When monoclinic C6H4AgNO2 (P21/c) is calculated with r²SCAN + SOC, the spin-splitting energy ΔE (VB) is 0.00 meV, the linear-in-k valence-band spin-splitting parameter is 0.00 eV Å, the spin-orbit-induced spin splitting in the conduction band is 0.00 meV and the conduction-band spin-splitting coefficient α is 0.00 eV Å.